Computed values

TiTaV4 (space group F-43m) / r2SCAN / Bader partial charge averaged over Ti sites 1.21 e / Bader partial charge averaged over Ta sites -0.15 e / Bader partial charge averaged over V sites -0.27 e
Sr2NiGa2 (space group C2/m) / r2SCAN / Bader partial charge averaged over Sr sites 1.28 e / Bader partial charge averaged over Ni sites -0.87 e / Bader partial charge averaged over Ga sites -0.85 e
Sr3Ru(CN)3 (space group P63/m) / r2SCAN / Bader partial charge averaged over Sr sites 1.54 e / Bader partial charge averaged over Ru sites -0.22 e / Bader partial charge averaged over C sites 0.20 e / Bader partial charge averaged over N sites -1.66 e
Nb2NiTe5 (space group Cmcm) / r2SCAN+rVV10 / Bader partial charge averaged over Ni sites -0.16 e / Bader partial charge averaged over Nb sites 1.29 e / Bader partial charge averaged over Te sites -0.48 e